First-principles data

At the r2SCAN with HSE06 band edges level, the Cl_Se defect in CoBiSe [P2_13] shows an ε(+1/0) − Ev of 0.79 eV and an Ec − ε(+1/0) of 0.03 eV. According to r2SCAN+rVV10 with HSE06 band edges, Se on As's site in Ca4As3 [Pbam] (site 8i at 0.16 0.18 0.23) (remark: further charges may be stable) has an ε(+1/0) − Ev of 0.84 eV and an Ec − ε(+1/0) of 0.29 eV. According to r2SCAN with HSE06 band edges, Yb on Ca's site in Ca2Sn [Pnma] (site 4c at 0.16 0.25 0.57) has an ε(+1/0) − Ev of 0.38 eV and an Ec − ε(+1/0) of 0.02 eV. At the r2SCAN with HSE06 band edges level, Mg on Al's site in AgCd2AlS4 [I-42m] (remark: further charges may be stable) shows an ε(0/-1) − Ev of 0.57 eV and an Ec − ε(0/-1) of 1.90 eV. According to r2SCAN with HSE06 band edges, the V_Nb defect in ilmenite-type NbLiO3 has an ε(+3/+2) − Ev of 0.91 eV and an Ec − ε(+3/+2) of 4.59 eV. According to DFT-HSE06, the Li_Zn defect in ZnO [F-43m] (remark: further charges may be stable) has an ε(0/-1) − Ev of 0.03 eV and an Ec − ε(0/-1) of 2.38 eV. In experiments on ZnO (P63mc), the defect level above the valence band is 300 meV (for Li, acceptor, Li on Zn site, approximate). According to DD-RSH-CAM, the H_i defect in BaAsF7 [P-1] has an ε(+1/-1) − Ev of 7.47 eV and an Ec − ε(+1/-1) of 3.01 eV. According to r2SCAN with HSE06 band edges, interstitial O in ZrO2 [P42/nmc] has an ε(+2/0) − Ev of 1.53 eV, an Ec − ε(+2/0) of 4.18 eV, an ε(0/-2) − Ev of 2.40 eV and an Ec − ε(0/-2) of 3.30 eV.